compound, symmetry, theory, ρ_calc [g/cm³], energy relative to the most stable decomposition products [meV atom⁻¹], cohesive energy (E_coh) [eV/atom]
AsO5Sb, P2_12_12_1, r2SCAN+rVV10, 4.69, -55, 4.30